crystal & symmetry & theory & remark & result \\
\hline
K2ThAu2Te4 & C2/m, monoclinic & hybrid DFT (HSE06) & - & unit cell volume (Z = 2) 630.9 Å³; volume per atom 35.05 Å³ \\
TaRu3Al2 & P4/mmm & r²SCAN+SOC & - & unit cell volume (6 atoms) 84.99 Å³ \\
NaZn4AuSc2O8 & R-3m, rhombohedral & DFT-PBEsol & - & unit-cell volume (hexagonal axes, Z = 3) 584.2 Å³ \\
Al4N3F3 & C2 & PET-OMAD-S+D3(BJ) (machine-learned potential) & - & volume of the conventional unit cell 191.1 Å³; number of formula units Z 2 \\
Ti2CSi MAX phase & - & DFT (r2SCAN) & - & volume of the unit cell 102.9 Å³; number of atoms in the cell 8 \\
In2SiO & R-3m, rhombohedral & DFT (r2SCAN) & - & unit cell volume (hexagonal axes) 458.2 Å³; number of formula units Z 6; volume per atom 19.09 Å³ \\
In3GaN4 & Cm & DFT (r2SCAN) & - & unit cell volume (16 atoms) 231.5 Å³; volume per atom 14.47 Å³ \\
In2Ga2NSb3 & P3m1, trigonal & DFT (LDA) & - & volume of the unit cell 205.5 Å³; number of atoms in the cell 8 \\
La2CuSiN4 & C2/m, monoclinic & DFT (r2SCAN) & - & volume of the conventional unit cell 448.6 Å³; number of formula units Z 4 \\
CsScBiH & P3m1, trigonal & hybrid DFT (HSE06) & - & unit cell volume (Z = 1) 139.4 Å³ \\
Ca2HfVN4 & P2/m, monoclinic & DFT (r2SCAN) & doubtful: a missing or small moment may come from starting with too little spin, or none & volume of the unit cell 95.11 Å³; number of formula units Z 1 \\
Ta2O5 (tantala) & Pbam, orthorhombic & DFT (LDA) & - & cell volume (Z = 2) 233.0 Å³ \\